Formula, Symmetry, Method, Result
Zn₄Eu₈Ba₅O₂₁, No. 87, r2SCAN, C16 3.2 GPa
Ga₃RhSc₃Si₂, No. 189, r2SCAN, C11 202 GPa; C12 63.6 GPa; C13 78.6 GPa; C33 212 GPa; C44 97.8 GPa
C₈H₁₄O₄, No. 1, r²SCAN+rVV10, C11 22.1 GPa; C12 10.0 GPa; C13 9.4 GPa; C22 18.5 GPa; C23 19.9 GPa; C33 39.6 GPa
GaInMgY, No. 47, r2SCAN, C44 53.8 GPa; C55 54.2 GPa; C66 51.1 GPa
Ga₂Sr₃N₄, No. 52, r2SCAN, C11 172 GPa; C12 61.6 GPa; C13 64.0 GPa; C22 181 GPa; C23 32.5 GPa; C33 143 GPa
Pt₈V, No. 139, r2SCAN, C11 384 GPa; C12 197 GPa; C13 234 GPa; C33 363 GPa; C44 115 GPa; C66 72.9 GPa
IrAgTe₄, No. 10, r²SCAN+rVV10, C44 29.2 GPa; C55 26.7 GPa; C66 35.4 GPa; C15 3.2 GPa; C25 -17.3 GPa; C35 2.4 GPa
AgNiMg₄La₂, No. 38, r2SCAN, C11 68.7 GPa; C12 44.4 GPa; C13 29.5 GPa; C22 67.3 GPa; C23 35.9 GPa; C33 91.7 GPa
HgAg₂SiTeS₃, No. 8, r²SCAN+rVV10, C46 -0.9 GPa
Zn₆Au₂Mg, No. 12, r2SCAN, C11 99.0 GPa; C12 90.5 GPa; C13 63.4 GPa; C22 164 GPa; C23 69.6 GPa; C33 119 GPa
HfGeSi, No. 63, r2SCAN, C44 96.3 GPa; C55 110 GPa; C66 89.0 GPa
Sr3Se2S, Immm, r²SCAN+rVV10, C44 24.1 GPa; C55 49.6 GPa; C66 24.3 GPa
Zr2TiIr3, Immm, r2SCAN, C11 296 GPa; C12 175 GPa; C13 125 GPa; C22 344 GPa; C23 167 GPa; C33 335 GPa
AlScAg₂Te₄, No. 82, r²SCAN+rVV10, C11 54.4 GPa; C12 41.7 GPa; C13 42.9 GPa; C33 58.9 GPa; C44 12.2 GPa; C66 15.0 GPa
Tm2Cu(SO4)2(TeO3)2, P-1, r2SCAN, C44 38.8 GPa; C55 53.5 GPa; C66 33.5 GPa; C14 6.4 GPa; C15 2.0 GPa; C16 10.7 GPa
InZnAgTe₃, No. 8, r²SCAN+rVV10, C46 -5.0 GPa